Computed values

Task: estimate the r2SCAN+U result for SrCrF4 (I4/mcm) (at 600 K).
Answer: phonon frequency below which 50% of the heat is carried 49 cm^-1 and phonon frequency below which 90% of the heat is carried 172 cm^-1

Task: estimate the r2SCAN+U+rVV10 shifted to the HSE06 gap result for MoSeCl3 (C2/c).
Answer: refractive index along the b axis at 589 nm 2.38, n (λ = 589 nm, E at 12° to a) 2.46 and refractive index n for 589 nm light polarised at 30° to the c axis 2.47